First-principles data

Compound  Symmetry  Theory  Fermi-level band narrowing in r2SCAN-based single-shot GW [%]  Occupied quasiparticle bandwidth from one-shot GW on r2SCAN [eV]  Quasiparticle residue Z_F at the Fermi surface in G₀W₀ starting from r2SCAN
Chevrel-phase YMo6S8  R-3, rhombohedral  G0W0 from r2SCAN  1  6.53  0.675